A N_Se center in hexagonal LaSeF (P6_3/mmc, No. 194) was studied in r²SCAN with HSE06 band edges, where its transition level above valence band (+3/+1) equals 0.48 eV, its transition level below conduction band (+3/+1) equals 2.14 eV, its transition level above valence band (+1/-1) equals 1.22 eV and its transition level below conduction band (+1/-1) equals 1.41 eV.
A Sr_i center in cubic SrTiO3 was studied in r²SCAN with HSE06 band edges (remark: further charges may be stable; The perfect crystal gains by a distortion that a defect or a carrier set off in another calculation, so it is probably unstable at 0 K, and these numbers are for the undistorted form), where its transition level above valence band (+2/+1) equals 3.33 eV, its transition level below conduction band (+2/+1) equals 0.00 eV, its transition level above valence band (+1/0) equals 3.34 eV and its transition level below conduction band (+1/0) equals 0.00 eV.
Interstitial Ba in Ba2Sn (Pnma) was studied in DFT-HSE06, where its transition level above valence band (+2/+1) equals 0.34 eV, its transition level below conduction band (+2/+1) equals 0.02 eV, its transition level above valence band (+1/0) equals 0.36 eV and its transition level below conduction band (+1/0) equals 0.00 eV.
Within DFT-HSE06, a Vac_Si center in trigonal InSiTe3 (P-31m, No. 162) (remark: further charges may be stable) is found to have a transition level above valence band (+2/+1) of 0.74 eV, a transition level below conduction band (+2/+1) of 0.21 eV, a transition level above valence band (+1/-2) of 0.76 eV and a transition level below conduction band (+1/-2) of 0.19 eV.
Within r²SCAN+rVV10 with HSE06 band edges, F on Te's site in CuGaTeSe (Cc) is found to have a transition level above valence band (+1/-1) of 0.69 eV and a transition level below conduction band (+1/-1) of 0.67 eV.
An O_N center in monoclinic ScAl3N4 (Cm, No. 8) (2a site at (0.56, 0, 0.25)) was studied in r²SCAN with HSE06 band edges (remark: further charges may be stable), where its transition level above valence band (+1/0) equals 3.92 eV and its transition level below conduction band (+1/0) equals 1.11 eV.
Within r²SCAN+rVV10 with HSE06 band edges, a Vac_Te center in trigonal Mg5Te4Se (P3m1, No. 156) (on the 1b lattice site, (x, y, z) = (1/3, 2/3, 0.82)) (remark: further charges may be stable) is found to have a transition level above valence band (+2/0) of 1.58 eV and a transition level below conduction band (+2/0) of 1.13 eV.
C on Sb's site in SrMgSbF (P4/nmm) was studied in r²SCAN with HSE06 band edges, where its transition level above valence band (0/-1) equals 0.96 eV and its transition level below conduction band (0/-1) equals 0.72 eV.
Zr on Y's site in YF3 (P63/m) was studied in DFT-HSE06, where its transition level above valence band (+1/0) equals 7.54 eV, its transition level below conduction band (+1/0) equals 2.89 eV, its transition level above valence band (0/-1) equals 9.25 eV, its transition level below conduction band (0/-1) equals 1.18 eV, its transition level above valence band (-1/-2) equals 9.60 eV and its transition level below conduction band (-1/-2) equals 0.83 eV.
Within r²SCAN+rVV10 with HSE06 band edges, Pb on Tl's site in Tl2SiS3 (P-1) (site 2i at 0.31 0.26 0.61) is found to have a transition level above valence band (+1/0) of 2.18 eV, a transition level below conduction band (+1/0) of 0.46 eV, a transition level above valence band (0/-1) of 2.32 eV and a transition level below conduction band (0/-1) of 0.32 eV.
Within DFT-HSE06, a H_i center in orthorhombic KBi2CuS4 (Cmc2_1, No. 36) is found to have a transition level above valence band (+1/0) of 1.50 eV and a transition level below conduction band (+1/0) of 0.00 eV.
A La_Ga center in amorphous Ga40O60 (site-to-site average) was studied in DFT-r2SCAN (remark: the same calculation in HSE06 failed its lab check; a learned potential made the glass), where its transition level above valence band (+1/0) equals 0.22 eV.
A Vac_Sb center in monoclinic BiSb3Te6 (Cm, No. 8) (2a site at (0.19, 0, 0.4)) was studied in DFT-HSE06 (remark: further charges may be stable), where its transition level above valence band (0/-1) equals 0.00 eV, its transition level below conduction band (0/-1) equals 0.52 eV, its transition level above valence band (-1/-2) equals 0.00 eV, its transition level below conduction band (-1/-2) equals 0.52 eV, its transition level above valence band (-2/-3) equals 0.00 eV and its transition level below conduction band (-2/-3) equals 0.52 eV.
A Be_B center in triclinic Sr2Sc2(B2O5)(BO3)2 (P-1, No. 2) (2i Wyckoff site with reduced coordinates (0.15, 0.84, 0.9)) was studied in r²SCAN with HSE06 band edges (remark: further charges may be stable), where its transition level above valence band (0/-1) equals 1.25 eV and its transition level below conduction band (0/-1) equals 5.22 eV.
Within DD-RSH-CAM, a Zn_Te center in tetragonal Zn3BeTe4 (I-42m, No. 121) is found to have a transition level above valence band (+2/+1) of 0.95 eV, a transition level below conduction band (+2/+1) of 2.20 eV, a transition level above valence band (+1/0) of 1.25 eV, a transition level below conduction band (+1/0) of 1.90 eV, a transition level above valence band (0/-1) of 1.81 eV and a transition level below conduction band (0/-1) of 1.34 eV.
Within DD-RSH-CAM, interstitial H in Sc2SeS2 (Immm) is found to have a transition level above valence band (+1/-1) of 2.12 eV and a transition level below conduction band (+1/-1) of 0.33 eV.